Simulation summary

Formula  Space group  System  Functional  Result
ScIn3  Fm-3m  -  PBEsol  calculated band gap 0.0 eV
Hf3Te2  I4/mmm  Hf-site Ti (TiHf) (10-fold site), 16.7% Ti doping  LDA+SOC  DOS within ~0.4 eV of EF 0.698 states/eV per atom